Calculations on Gd2O4Sr (Pnma) (temp. 300 K) with DFT-r2SCAN yield a third- to second-order force ratio F3/F2 in percent at classical thermal displacements of 15, a % of heat-carrying phonon scattering from 4ph processes of 14 and a coherence contribution to lattice thermal conductivity in percent of 14.
With DFT-r2SCAN, we obtain for Ga2In9Sr3 (Immm) a gallium electric field gradient (Vzz) of 4.91 ×10²¹ V/m², a Ga-site field-gradient asymmetry parameter of 0.40, a Ga NQCC (absolute value) of 20.3 MHz and a highest Ga NQR frequency of 10.4 MHz.
Calculations on GeO8SiSn2 (C2/m) with mBJ yield a hole conductivity effective mass (directional harmonic mean) of 1.661 m_e.
Calculations on C5H7Br2ClN2O (P21/c) with r2SCAN+rVV10 yield a distance to the convex hull of 204 meV/atom, an E_coh of 4.28 eV per atom and a crystal density of 2.26 g/cc.
With r2SCAN+rVV10, we obtain for Ga2Mg2S4Se (P-3m1) a magnesium electric field gradient (Vzz) of -0.065 ×10²¹ V/m², a Mg-site field-gradient asymmetry parameter of 0.00, a Mg NQCC (absolute value) of 0.312 MHz, a highest Mg NQR frequency of 0.094 MHz, a gallium electric field gradient (Vzz) of -6.97 ×10²¹ V/m² and a Ga-site field-gradient asymmetry parameter of 0.00.
Calculations on AlGe2LaPd (I-4m2) with DFT-r2SCAN yield a formation energy per atom of -0.7 eV per atom.
With DFT-r2SCAN, we obtain for Ti2AuAl3 (R-3m) a worst-axis ρ0λ of 15.0 ×10⁻¹⁶ Ω m² and a charge-current spin polarization Pj of -22 %.
Calculations on Cl8Na3SnTl3 (R-3m) with r2SCAN+rVV10 yield a density of states effective mass for electrons of 0.59 m_e, a 300 K effective density of conduction-band states NC of 1.1e+19 cm⁻³, a spacing of the two lowest CBs of 0.61 eV, a hole effective mass mh* of 3.5 m_e, a density-of-states mass md* for holes of 9.1 m_e and an effective density of states in the valence band at 300 K of 6.9e+20 cm⁻³.
With r2SCAN+rVV10, we obtain for PS4Sb (P21/m) a distance to the convex hull of 78 meV/atom, an E_coh of 3.35 eV per atom, a crystal density of 3.12 g/cc and a formation energy with SOC of -0.235 eV per atom.
With RPA@r2SCAN, we obtain for AuBaCdGe2 (I-4m2) a formation energy per atom of -0.4 eV per atom.
Calculations on SrAl2(SeO3)4 (P-1) with DFT-r2SCAN yield a formation energy per atom of -1.8 eV per atom.
Calculations on GeLuPd (Imm2) with DFT-r2SCAN yield a bulk modulus B0 of 120 GPa.
With PBEsol+DMFT, we obtain for cobalt on the manganese site (CoMn) in L21 Fe2MnSi (site fraction 1/8) a highest long-lived on-site d-electron moment in the paramagnetic (PM) phase of 2.636 Bohr magnetons and a largest unscreened (instantaneous) d-shell local moment of 2.990 Bohr magnetons.
With DFT-PBEsol, we obtain for CaMg2Pt2 (I4/mmm) a softest optical mode frequency at q = 0 (negative if unstable) of 82.09 cm-1, a basal-plane ρe-ph at 300 K of 14.32 μΩ-cm, a c-axis electron-phonon resistivity at 300 K of 4.618 μΩ-cm, an electron-phonon interaction constant lambda of 0.229 and an electronic mean free path ℓ at 300 K of 17.20 nm.
Calculations on O 1s core electrons in Cu2O (Cmcm) (reference: IrO2, in space group 136) with DFT-r2SCAN yield a VBM-referenced binding energy (BE) of 530.86 eV, a core-level shift of 0.86 eV, an initial-state component of the XPS chemical shift of 0.11 eV and a screening contribution to ΔEB of 0.75 eV.
With DFT-r2SCAN, we obtain for Ga2SnO4 (Ama2) a gallium electric field gradient (Vzz) of 3.78 ×10²¹ V/m², a Ga-site field-gradient asymmetry parameter of 1, a Ga NQCC (absolute value) of 15.6 MHz, a highest Ga NQR frequency of 9.01 MHz, a tin electric field gradient (Vzz) of -26.9 ×10²¹ V/m² and a Sn-site field-gradient asymmetry parameter of 0.14.